Calculated properties

Co2AlCu (space group P4mm) by PBEsol -> unit cell volume 45.43 Å³, number of atoms in the cell 4, volume per atom 11.36 Å³
TaAg (space group Pm-3m) by LDA -> unit cell volume 33.56 Å³, number of formula units Z 1, volume per atom 16.78 Å³
HfTiPd2 (space group P4/mmm) by r2SCAN -> unit cell volume 66.72 Å³, number of formula units Z 1, volume per atom 16.68 Å³
Cr5B3 (space group I4/mcm) by r2SCANh -> unit cell volume (Z = 4) 295.7 Å³
YNiB2 (space group Amm2) by r2SCAN+rVV10+SOC -> unit cell volume 108.3 Å³, number of atoms in the cell 8
TiWO4 (space group Pc) by PET-OMat-S (machine-learned potential) -> unit cell volume 131.7 Å³, number of atoms in the cell 12
Mg4CoNi (space group F-43m) by r2SCAN -> unit cell volume 1641 Å³, number of atoms in the cell 96
Co2Ni4Pt3 (space group C2/m) by r2SCAN -> unit cell volume (18 atoms) 222.8 Å³, volume per atom 12.38 Å³
VNbO4 (space group P21/c) by SevenNet-0 (machine-learned potential) -> unit cell volume (12 atoms) 140.1 Å³
Sc6Ir2O (space group P2_1/c) by r2SCAN -> unit cell volume 334.4 Å³, number of formula units Z 2
Pd5Ga3 (space group Pbam) by r2SCAN -> unit cell volume 233.0 Å³, number of formula units Z 2, volume per atom 14.56 Å³
Ge3N4 (space group I-43d) by PBEsol -> unit cell volume 316.2 Å³, number of formula units Z 4, volume per atom 11.29 Å³
Ba2CdBi2 (space group Cmc2_1) by PBEsol -> unit cell volume 768.0 Å³, number of formula units Z 4
RbInBiH (space group R3m) by PET-OMAD-S (machine-learned potential) -> unit cell volume (hexagonal axes) 375.2 Å³, number of formula units Z 3, volume per atom 31.27 Å³
AgGaSeS (space group Cc) by r2SCAN+rVV10 -> unit cell volume 363.7 Å³, number of formula units Z 4
WO3 (space group Cm) by r2SCAN+U -> unit cell volume (24 atoms) 334.6 Å³, volume per atom 13.94 Å³